Calculated properties

With r2SCAN+rVV10, we obtain for tetragonal TlCl (I41/amd) a magnetic moment per formula unit of 0.00 μB.
Calculations on GdRu2BGe (Cmcm) with PBE+U (remark: another spin order may be lower) yield a total spin moment per formula unit of 7.33 μB.
With DFT-r2SCAN, we obtain for orthorhombic ScNi4Si3 (Pmmn) a net magnetic moment of 0.00 μB/formula unit.
With DFT-r2SCAN, we obtain for orthorhombic Th2Hf3 (Pbcm) a magnetic moment of 0.00 μB/formula unit.
With r2SCAN+rVV10, we obtain for monoclinic ScSbS3 (P21/m) a total magnetic moment per formula unit of 0.00 μB.
With DFT-r2SCAN, we obtain for Y9Sb7O24 (R3) a net moment per formula unit of 0.00 μB.
Calculations on monoclinic K3LiV2Cl9 (C2/m) with r2SCAN+U yield a magnetic moment per formula unit of 0.00 μB.
With r2SCAN+rVV10, we obtain for Ba2LuInTe5 (Cmc21) a total spin moment per formula unit of 0.00 μB.